{"formula": "KCuMnSe₃ (0 1 1) surface", "sg": "P2₁/m", "xc": "r2SCAN", "E_surf [J/m^2]": 0.33}
{"formula": "a-La₂Si₂O₇", "case": "Pt interstitial defect", "xc": "HSE06", "remark": "this method missed its lab check; a learned potential made the glass", "site-to-site standard deviation of the vertical transition level (+3 → +2) relative to the valence band maximum [eV]": 0.39, "site-to-site standard deviation of the vertical transition level (+2 → +1) relative to the valence band maximum [eV]": 0.28, "site-to-site standard deviation of the vertical transition level (+1 → +2) relative to the valence band maximum [eV]": 0.32, "site-to-site standard deviation of the vertical transition level (+1 → 0) relative to the valence band maximum [eV]": 0.27, "site-to-site standard deviation of the vertical transition level (0 → +1) relative to the valence band maximum [eV]": 0.22}
{"formula": "LiSr₂InBr₆", "sg": "R3", "xc": "r²SCAN+rVV10", "calculated energy gap [eV]": 3.50}
{"formula": "Cu₃TaTe₂Se₂", "sg": "Cmm2", "case": "holes in the valence band", "xc": "r²SCAN with spin–orbit coupling", "600 K Seebeck coefficient when doped to 1e+18 carriers per cubic centimeter [μV/K]": 519, "600 K Seebeck coefficient when doped to 1e+19 carriers per cubic centimeter [μV/K]": 326, "600 K Seebeck coefficient when doped to 1e+20 carriers per cubic centimeter [μV/K]": 170, "600 K Seebeck coefficient when doped to 1e+21 carriers per cubic centimeter [μV/K]": 102}
{"formula": "La2IrZn", "sg": "Amm2", "xc": "r2SCAN", "resistivity–mean free path product along the worst axis [×10⁻¹⁶ Ω m²]": 22.8}
{"formula": "Ba₂LaRuO₆", "sg": "R-3", "case": "+1.5% biaxial strain parallel to (0001), zero out-of-plane strain", "xc": "r2SCAN", "remark": "not the ground state", "softest optical mode frequency at q = 0 (negative if unstable) [cm⁻¹]": 56.38}
{"formula": "La₃Ir₂Pd₂Ge₄", "sg": "Immm", "xc": "r2SCAN", "density of states at the Fermi energy [per eV per atom]": 0.57}
{"formula": "NaBS2", "sg": "R-3c", "case": "holes", "xc": "r²SCAN with spin–orbit coupling", "largest ratio of power factor to scattering time at 300 K with a thermopower of at least 100 μV/K in magnitude [×10¹⁰ W/(m K² s)]": 7.2}
{"formula": "LaTh₃N₄", "sg": "Cmmm", "xc": "r2SCAN", "Re(ε) at 633 nm": -2.3, "imaginary part of the dielectric function at 633 nm": 1.6}
{"formula": "NbSeO₅", "sg": "P1", "xc": "r²SCAN+rVV10", "number of electrons in occupied 4d states per Nb atom": 2.6, "occupied Nb 4d band center relative to the valence band maximum [eV]": -3.36, "number of electrons in occupied 4p states per Se atom": 1.7, "occupied Se 4p band center relative to the valence band maximum [eV]": -5.55, "number of electrons in occupied 2p states per O atom": 4.8, "occupied O 2p band center relative to the valence band maximum [eV]": -2.59}
{"formula": "LaAgTeS", "sg": "R-3m", "case": "holes", "xc": "HSE06 with spin–orbit coupling", "600 K Seebeck coefficient when doped to 1e+18 carriers per cubic centimeter [μV/K]": 568, "600 K Seebeck coefficient when doped to 1e+19 carriers per cubic centimeter [μV/K]": 370, "600 K Seebeck coefficient when doped to 1e+20 carriers per cubic centimeter [μV/K]": 182, "600 K Seebeck coefficient when doped to 1e+21 carriers per cubic centimeter [μV/K]": 73}
{"formula": "Zr₅Ru₆Ga", "sg": "Immm", "xc": "r2SCAN", "CIE L*": 76, "CIELAB a*": 2, "b* value": -1, "metric chroma C*_ab": 2}
{"formula": "Ca3Bi2Te6", "sg": "R-3m", "xc": "r²SCAN+rVV10", "monolayer electron affinity [eV]": 4.07, "geometric thickness of one layer (without vdW radii) [Å]": 18.54, "lattice strain on going from bulk to free-standing monolayer [%]": -0.2, "bulk interlayer spacing [Å]": 21.52, "minimum interatomic separation between neighbouring layers [Å]": 3.95}
{"formula": "Hf₄PtAl", "sg": "I422", "xc": "r2SCAN", "volume per atom [Å³ per atom]": 19.8}
{"formula": "Sc₂ZnAl₂", "sg": "P4/mbm", "xc": "r2SCAN", "volume per atom [Å³ per atom]": 19.0}
{"formula": "TaV₂Nb₂Si₁₀", "sg": "I4/mmm", "xc": "MACE-MPA-0 (machine-learned potential)", "elastic constant C44 [GPa]": 137.3, "Poisson's ratio ν_H in the Hill approximation": 0.268, "longitudinal wave velocity of the polycrystalline aggregate [km s⁻¹]": 7.563, "aggregate shear-wave velocity V_S [km s⁻¹]": 4.255, "θ_D^el [K]": 587.4}